Simulation summary

According to PET-OMat-S (machine-learned potential), Y2CoAuO6 (space group R-3, No. 148) has an elastic stiffness c11 of 172.7 GPa, an elastic stiffness c12 of 176.5 GPa, an elastic stiffness c13 of 49.96 GPa, an elastic stiffness c33 of 123.8 GPa and an elastic stiffness c44 of 1.48 GPa.
At the r2SCAN+U level, Ni3Pa2O8 (space group C2/m, No. 12) shows a DOS effective mass md* of the conduction band of 13 m₀, a conduction band effective density of states Nc at room temperature of 1.2e+21 per cm³, an energy difference from the first conduction band to the next with the same spin of 0.00 eV, an effective mass of a hole (m*h) of 14 m₀, a mdh* of 12 m₀ and an effective valence band density of states (300 K) of 1e+21 per cm³.
According to r²SCAN, HgZnS2 (space group Pna2_1, No. 33) has a largest longitudinal component of the piezoelectric stress tensor in any direction of 0.45 C m⁻², a piezoelectric coefficient d33 maximized over crystal orientation of 6.7 pC/N, a largest piezoelectric shear constant d of 12.7 pC/N, a hydrostatic piezoelectric strain coefficient (magnitude) of 1.3 pC/N, a largest longitudinal piezoelectric voltage constant of 51.7 mV m/N and a highest electromechanical coupling constant K² (thickness mode) of 1.3 %.
According to r2SCAN with HSE06 band edges, Y-site Er in Y3ScO6 (space group Cmc2_1, No. 36) (8b position, fractional coordinates 0.2, 0.39, 0.05, optimal growth conditions for forming the defect) has a formation energy in the 0 charge state with the Fermi level at the valence band maximum of 0.11 eV.
At the r²SCAN level, HfFe2Al5 (space group I4/mmm, No. 139) shows an iron site moment of 2.46 μB.
At the r2SCAN+rVV10 level, a neutral S-site vacancy in orthorhombic tin monosulfide (space group Pnma, No. 62) shows a change in net magnetic moment per vacancy of 0.00 μB.
At the r²SCAN level, TlNbO3 (thallium niobate) (space group R3m, No. 160) shows a volume of 13.9 Å^3/atom.
At the r2SCAN+U level, the (10-14) face of InCrF6 (space group R-3, No. 148) (F-terminated, with F and InCrF2 beneath) shows a theoretical Eg(surface) of 2.70 eV.
According to r²SCAN, Li3Cu2Ge2 (space group R-3m, No. 166) has an interband ε2 at 3 eV of 9.2 and an interband ε2 at 5 eV of 7.7.
At the WC level, the (110) face of PdNiSb (space group F-43m, No. 216) (6.2 Å thick) (remark: doubtful: it includes the strain energy of another functional's geometry) shows a surface energy σ of 1.34 J m-2.
According to LDA, RbLi2Bi (space group Fm-3m) has a softest optical mode frequency at q = 0 (negative if unstable) of 82.81 cm⁻¹.
According to r²SCAN, K2Ag2GeS4 (space group Fddd, No. 70) (300 K) has a cutoff frequency for 50% of the phonon heat transport in 100 nm grains of 41 cm⁻¹ and a cutoff frequency for 90% of the phonon heat transport in 100 nm grains of 272 cm⁻¹.
At the PET-OMat-S (machine-learned potential) level, Se-site I (next to 3 Cu and 1 Hf) in Cu2HfSe2Te (space group P-1, No. 2) (1 out of 8) shows an energy of substitution of 0.81 eV.
According to r²SCAN, La2Ni3 deposited on Ga2AsP(001) has an energy per unit interface area of -2.05 J m-2.
At the r²SCAN level, Sc8RhGa3 (space group P6_3mc, No. 186) shows a Sc 3d contribution to N(EF) in states per eV per Sc atom of 0.15, a Rh 4d contribution to N(EF) in states per eV per Rh atom of 0.028, a Ga 4s contribution to N(EF) in states per eV per Ga atom of 0.004 and a Ga 4p contribution to N(EF) in states per eV per Ga atom of 0.051.
According to PBEsol+SOC, BiCu3Se4 (space group I-42m, No. 121) has an EPC constant λ of 0.49, a partial λ of the lowest three phonon branches relative to λ_tot of 39 %, a critical temperature for superconductivity of 0.51 K, an anisotropic superconducting transition temperature of 0.64 K, a superconducting transition temperature from the McMillan formula of 0.64 K and an Allen–Dynes Tc of 0.66 K.
According to r²SCAN, Rb2U2O7 (rubidium diuranate) (space group P2_1/c, No. 14) has a 44 component of the elastic stiffness tensor in Voigt notation of 29.7 GPa, a 55 component of the elastic stiffness tensor in Voigt notation of 33.2 GPa, a 66 component of the elastic stiffness tensor in Voigt notation of 39.6 GPa, a 15 component of the elastic stiffness tensor in Voigt notation of -5.2 GPa, a 25 component of the elastic stiffness tensor in Voigt notation of -22.7 GPa and a 35 component of the elastic stiffness tensor in Voigt notation of -14.6 GPa.
At the r2SCAN+rVV10 level, Si0.64N0.36 glass (2.550 g/cc) (remark: a learned potential made the glass) shows a harmonic heat capacity at 500 K of 0.906 J/g·K and a harmonic heat capacity at 600 K of 0.953 J/g·K.
According to r2SCAN+rVV10, Cs4CdCl6 (space group R-3c, No. 167) has a basal-plane hole effective mass of 11 m₀ and a hole effective mass along [001] of 16 m₀.
According to r²SCAN, Ca5Ag2Cd (space group I4/mcm, No. 140) has a number of 4d electrons per silver atom in filled states of 9.9, a centroid of the occupied Ag 4d PDOS (EF = 0) of -5.16 eV, a number of 4d electrons per cadmium atom in filled states of 10 and a centroid of the occupied Cd 4d PDOS (EF = 0) of -8.84 eV.
According to r2SCAN+U, Sr6NiRu2O12 (space group C2/m, No. 12) (300 K) has a lattice thermal conductivity κL of 3.5 W m-1 K-1, a κL (isotopically pure) of 3.5 W m-1 K-1, a lattice thermal conductivity at a crystallite size of 100 nm of 2.6 W m-1 K-1, a lattice thermal diffusivity of 1.4 mm²/s, a heat capacity at constant volume (Cv) of 2.49 MJ/(m³ K) and a heat-capacity-weighted anharmonic phonon linewidth as a percentage of frequency of 2.8.
According to PBEsol, YFeIn (space group C2/m, No. 12) has a longitudinal wave speed cL in a polycrystal of 4.491 km/s, a speed of sound (shear waves, polycrystal) of 2.474 km/s and an elastic Debye temperature θD of 300.6 K.
According to r²SCAN, Np2N (space group P-3m1, No. 164) has an interband ε2 at 3 eV of 17 and an interband ε2 at 5 eV of 13.
According to r2SCAN+rVV10, Re(0001) on top of Ca2SnO4(010) (remark: this method failed a lab check: work of separation) has a work of separation of 2.72 J m-2.
According to r2SCAN+rVV10, LiTlPu2Te4 (space group Cm, No. 8) has a magnitude of ms(Pu) with SOC of 4.78 μB and a total spin magnetic moment with spin-orbit coupling of 4.87 μB per formula unit.
At the r²SCAN level, Sc3TiCu2 (space group P4mm, No. 99) shows a real permittivity ε′ at 633 nm of -4.6 and an ε″(633 nm) of 15.
According to r²SCAN, the (001) face of MnFeGe2 (space group P2_1, No. 4) has a surface energy σ of 1.03 J m-2.
According to r2SCAN+SOC, the (111) surface of Pd3Ag (space group Pm-3m) (11.3 Å film) has a work function Φ of 5.05 eV.
According to r2SCAN with HSE06 band edges, Nb on Pb's site in Pb2NbO2(SeO3)2Cl (space group P21) (site 2a at 0.31 0.45 0.52) (remark: further charges may be stable) has a 0–0 transition energy for hole capture starting from charge state +2 of 2.27 eV, a Franck-Condon shift dFC for capture of a hole by a center of charge +2 of 0.95 eV, an average phonon energy for hole capture in charge state +2 of 61 meV, a photoluminescence peak energy for radiative recombination of a valence-band hole with the defect in charge state +2 of 1.33 eV and a photoluminescence linewidth at room temperature for recombination of a valence-band hole with the defect in charge state +2 of 0.62 eV.
At the r²SCAN level, the (101) face of CaMg4Au (space group Pmma, No. 51) (terminated by a half layer of Mg, with Ca beneath) shows an out-of-plane displacement of outer magnesium atoms (positive away from the slab centre) of -0.04 angstrom.
According to r2SCAN+rVV10, Cs3Sr2PaS6 (space group C2/m, No. 12) (300 K) has a median mean free path of heat-carrying phonons of 26 nm, a median vg (heat carriers) of 1.8 km/s and a median relaxation time τ of the heat carriers of 15 ps.
At the r2SCAN with HSE06 band edges level, Sn on In's site in In2AlN3 (space group Cmc21) (in equilibrium with the phases into which the crystal would decompose) shows a formation energy in the +1 charge state with the Fermi level at the valence band maximum of -1.68 eV and a formation energy in the 0 charge state with the Fermi level at the valence band maximum of 0.36 eV.